First-principles data

MgKP in P4/nmm, tetragonal by r2SCAN => mass density 2.09 g cm⁻³, energy relative to the most stable decomposition products -167 meV per atom, cohesion energy 2.79 eV atom⁻¹
AgAs2O6 in C2/m, monoclinic by r2SCAN (remark: elastically unstable) => mass density 5.94 g cm⁻³